C₁₀H₁₆O₂ [Cc] by r2SCAN+rVV10 -> elastic stiffness C46 -1.8 GPa
Al₅Ga₇ [C2/m] by r²SCAN -> elastic stiffness C11 91.5 GPa, elastic stiffness C12 64.9 GPa, elastic stiffness C13 59.4 GPa, elastic stiffness C22 86.2 GPa, elastic stiffness C23 55.3 GPa, elastic stiffness C33 92.0 GPa
RhCo₃Ca₆O₁₂ [P1̄] by r2SCAN+U -> elastic stiffness C11 209 GPa, elastic stiffness C12 97.7 GPa, elastic stiffness C13 103 GPa, elastic stiffness C22 216 GPa, elastic stiffness C23 87.1 GPa, elastic stiffness C33 201 GPa
BiInAu₃ [P2₁/m] by r²SCAN (remark: elastically unstable) -> elastic stiffness C11 105 GPa, elastic stiffness C12 81.3 GPa, elastic stiffness C13 85.5 GPa, elastic stiffness C22 102 GPa, elastic stiffness C23 79.5 GPa, elastic stiffness C33 129 GPa
VRh2Pt4 [C2/m] by r²SCAN -> elastic stiffness C44 148 GPa, elastic stiffness C55 107 GPa, elastic stiffness C66 153 GPa, elastic stiffness C15 -17.8 GPa, elastic stiffness C25 1.5 GPa, elastic stiffness C35 20.3 GPa
ScY₂CaS₄ [P2/m] by r²SCAN -> elastic stiffness C11 159 GPa, elastic stiffness C12 46.0 GPa, elastic stiffness C13 62.3 GPa, elastic stiffness C22 158 GPa, elastic stiffness C23 64.3 GPa, elastic stiffness C33 142 GPa
MnSbSe₃ [Pnma] by r2SCAN+rVV10 -> elastic stiffness C44 12.6 GPa, elastic stiffness C55 17.0 GPa, elastic stiffness C66 24.2 GPa
luzonite-type In₀.₂₅Ga₀.₇₅P by r²SCAN -> elastic stiffness C11 128 GPa, elastic stiffness C12 58.9 GPa, elastic stiffness C44 63.2 GPa
C10H14MnN4O8 [P-1] by r2SCAN+rVV10 -> elastic stiffness C44 14.6 GPa, elastic stiffness C55 10.4 GPa, elastic stiffness C66 12.1 GPa, elastic stiffness C14 4.3 GPa, elastic stiffness C15 -6.1 GPa, elastic stiffness C16 -5.8 GPa
IrNb₂S₆ [C2/m] by r2SCAN+rVV10 -> elastic stiffness C46 8.6 GPa
Rb₂Bi₂Se₃O₉F₂ [Cm] by r²SCAN -> elastic stiffness C11 56.9 GPa, elastic stiffness C12 21.3 GPa, elastic stiffness C13 26.5 GPa, elastic stiffness C22 84.5 GPa, elastic stiffness C23 32.9 GPa, elastic stiffness C33 69.8 GPa
Y₄LaP₅ [Immm] by r²SCAN -> elastic stiffness C11 161 GPa, elastic stiffness C12 31.0 GPa, elastic stiffness C13 66.0 GPa, elastic stiffness C22 195 GPa, elastic stiffness C23 31.8 GPa, elastic stiffness C33 162 GPa
W₂La₂N₅ [P4/mmm] by r²SCAN -> elastic stiffness C11 488 GPa, elastic stiffness C12 173 GPa, elastic stiffness C13 103 GPa, elastic stiffness C33 279 GPa, elastic stiffness C44 81.0 GPa, elastic stiffness C66 151 GPa
Sn₂Cu₄Sr [I4/mcm] by r²SCAN -> elastic stiffness C11 136 GPa, elastic stiffness C12 51.8 GPa, elastic stiffness C13 48.6 GPa, elastic stiffness C33 199 GPa, elastic stiffness C44 36.1 GPa, elastic stiffness C66 17.3 GPa
α-AlTmB₄ by r²SCAN -> elastic stiffness C11 526 GPa, elastic stiffness C12 67.8 GPa, elastic stiffness C13 43.5 GPa, elastic stiffness C22 526 GPa, elastic stiffness C23 49.0 GPa, elastic stiffness C33 355 GPa
AuSb [Fm3̄m] by r²SCAN -> elastic stiffness C11 186 GPa, elastic stiffness C12 47.6 GPa, elastic stiffness C44 9.1 GPa